SevenNet-l3i5 (machine-learned potential) run on TaCo₂B₂ (I4/mmm), (110) in-plane biaxial strain of -1.5% finished: lowest zone-centre optic mode frequency (negative when imaginary) = 141.7 cm⁻¹
r²SCAN+rVV10 run on Pr2O2IBr (P4mm) finished: ab-plane hole mass = 0.95 m₀, mh* (∥ c) = 2.7 m₀